CaSr2Te3 (P-3m1)
functional: SCAN
volume of the unit cell: 215.3 Å³
number of formula units Z: 1

Pb3AgK5I12 (Pm)
functional: HSEsol
unit cell volume (Z = 1): 966.4 Å³

C2H12Al2N2 (P2_1/c)
functional: PET-MAD-S 1.6+D3(BJ) (machine-learned potential)
cell volume V: 354.0 Å³
number of formula units Z: 2
volume per atom: 9.833 Å³

ZnSb2O4 (I222)
functional: r2SCAN+rVV10
unit cell volume (28 atoms): 424.8 Å³
volume per atom: 15.17 Å³